With r²SCAN+rVV10, we obtain for BaBiO(BO3) [#62] a total spin moment per formula unit of 0.00 μB.